Calculated properties

Task: estimate the GW (G0W0 from HSE06) result for RhSi3As2 (P1, triclinic) (remark: doubtful).
Answer: calculated max. energy gap near EF 1.165 eV and calculated occupied-unoccupied gap 1.165 eV

Q: What does DFT-r2SCAN give for Mg3InN (Pm-3m, cubic)?
A: The ΔHf is -0.44 eV per atom.